BiNa₃O₃ (I4̄3m), hole carriers / r2SCAN + SOC (remark: The holes are so heavy that they may hop rather than move in bands, which the calculation assumes) / peak τ-scaled power factor σS²/τ at 300 K: 9.4 ×10¹⁰ W/(m K² s) / peak τ-scaled power factor σS²/τ at 600 K: 9.2 ×10¹⁰ W/(m K² s) / peak τ-scaled power factor σS²/τ at 900 K: 7.8 ×10¹⁰ W/(m K² s)